In2B4PSb5 (space group P3m1), +1.5% biaxial strain in the (0001) plane
functional: PBEsol
density of states N(E) averaged over approximately EF ± 0.4 eV: 0.343 states/eV per atom

Mg₂IrGe₂ (space group C2/m), recoil-free γ-ray resonance absorption by iridium-193
functional: r2SCAN
isomeric shift of iridium referred to Ir metal: 0.51 mm/s